Simulation summary

compound; symmetry; functional; remark; result
MnAu12Zn3; P-6m2; r²SCAN; -; conventional cell volume (Z = 1) 267.7 Å³
SbGa2Al3As6; P3m1; PET-OMat-S (machine-learned potential); -; cell volume V (12 atoms) 303.1 Å³
ZnBeS2; R3m; r²SCAN+rVV10; -; cell volume V (hexagonal axes, Z = 3) 202.0 Å³
BaAg2Te2; Pnma; r²SCAN; -; cell volume (Z = 4) 607.6 Å³
Ti5AgAl4; P4/mmm; LDA; -; unit-cell volume (Z = 1) 154.1 Å³
Cr2SiO4; P-1; PBE+U; -; "volume of the conventional unit cell 170.4 Å³; number of atoms in the cell 14; volume per atom 12.17 Å³"
Cs2NaLaCl6; I4/mmm; vdW-DF-cx; -; "volume of the unit cell 659.6 Å³; number of atoms in the cell 20; volume per atom 32.98 Å³"
PdAgZnAl; P-43m; PBEsol; -; "cell volume V 234.7 Å³; number of formula units Z 4"
WMoZn2C; P3m1; r²SCAN; -; unit cell volume (Z = 1) 66.60 Å³
WMoN2; Imm2; PBEsol; -; "volume of the unit cell 158.1 Å³; number of formula units Z 4; volume per atom 9.884 Å³"
K2SiBrI5; I4mm; PBEsol; -; "cell volume V 659.7 Å³; number of atoms in the cell 18"
AlB2-type TiB2; P6/mmm; PET-OMAD-S (machine-learned potential); -; unit cell volume (Z = 1) 25.12 Å³
PbSnSTe; P2_1/m; SOGGA11; -; unit cell volume (8 atoms) 222.7 Å³
Na2PbPuSe4; P2/m; r²SCAN+rVV10; -; unit-cell volume (Z = 1) 213.0 Å³
cubic SrTiO3; Pm-3m; rSCAN; -; unit cell volume (Z = 1) 59.66 Å³
CaF2-type NiSi2; -; MACE-MPA-0 (machine-learned potential); -; "conventional cell volume 161.6 Å³; number of atoms in the cell 12"
AlGaB4; Fmm2; SevenNet-l3i5 (machine-learned potential); -; unit-cell volume (96 atoms) 922.4 Å³
GaAs; I4/mmm; r²SCAN; -; "volume of the conventional unit cell 160.1 Å³; number of atoms in the cell 8"
LaRh2ZnIn2; Cccm; PBEsol; -; "unit cell volume (Z = 4) 474.9 Å³; volume per atom 19.79 Å³"
Pb4HgS5; I4; HSE06; -; unit cell volume (20 atoms) 515.7 Å³
LaCrO3; R-3c; SCAN+rVV10; not the ground state; unit cell volume (hexagonal axes, Z = 6) 351.4 Å³
BaHCl; P4/nmm; r²SCAN; -; conventional cell volume (6 atoms) 140.2 Å³
NiSb2O6; P4_2/mnm; r²SCAN+rVV10; -; volume of the unit cell (18 atoms) 198.9 Å³
TiZrO4; Cmmm; PBEsol; -; "unit cell volume 138.4 Å³; number of atoms in the cell 12"
SnPb5Te6; P-31m; PET-OMat-S (machine-learned potential); -; unit cell volume (12 atoms) 427.6 Å³
TiMo2Al; Fm-3m; r²SCAN; -; "unit cell volume (Z = 4) 246.4 Å³; volume per atom 15.40 Å³"
Th2SbN2; I4/mmm; r²SCAN; -; cell volume V (10 atoms) 228.1 Å³
SrLaCo2N2; P-4m2; PBEsol; -; "volume of the unit cell (6 atoms) 95.54 Å³; volume per atom 15.92 Å³"
Li2SnO3; C2/m; r²SCAN; -; "unit cell volume 238.3 Å³; number of atoms in the cell 24"
RbNa2Au3Sb2; R-3m; PBEsol; -; "volume of the unit cell (hexagonal axes) 630.7 Å³; number of formula units Z 3"
ScZr2Co3; P-3m1; r²SCAN; -; "unit cell volume 194.4 Å³; number of atoms in the cell 12; volume per atom 16.20 Å³"
LuY4Ag2Au3; R-3m; r²SCAN; -; unit cell volume (hexagonal axes, Z = 3) 689.4 Å³